DFT results

Ge₂LaMgPt₂ (P3̄m1) / r2SCAN / energy above the ground-state hull: 26 meV per atom / cohesive energy: 5.08 eV/atom / N(EF): 0.45 per eV per atom / Sommerfeld constant without mass enhancement: 6.36 mJ/(mol K²) / density: 9.91 g/cm3 / ΔHf (incl. SOC): -0.936 eV/atom
AuCa₄Zn₃ (Pmm2) / r2SCAN / energy above the ground-state hull: 20 meV per atom / cohesive energy: 2.43 eV/atom / N(EF): 0.68 per eV per atom / Sommerfeld constant without mass enhancement: 12.80 mJ/(mol K²) / density: 4.43 g/cm3 / ΔHf (incl. SOC): -0.415 eV/atom
Al₃Ir (Cmcm) / r2SCAN / energy above the ground-state hull: 69 meV per atom / cohesive energy: 5.15 eV/atom / N(EF): 0.19 per eV per atom / Sommerfeld constant without mass enhancement: 1.84 mJ/(mol K²) / density: 7.60 g/cm3 / ΔHf (incl. SOC): -0.660 eV/atom
AlCdSbSe (R3m) / PBEsol / lowest zone-centre optic mode frequency (negative when imaginary): 41.27 cm-1 / isotropically averaged linear thermal expansion coefficient (TEC) at 300 K: 5.569 ppm/°C / Gruneisen gamma at 300 K: 0.640 / constant-pressure heat capacity (Cp) at 300 K: 93.80 J/(mol K) / absolute entropy at 298.15 K: 151.20 J/(mol K)